Simulation summary

Formula, Space group, Method, D(E) averaged from about 0.2 eV below to about 0.2 eV above EF [states/eV per atom]
Sc2BiS4, C2/m, DFT-r2SCAN, 0.142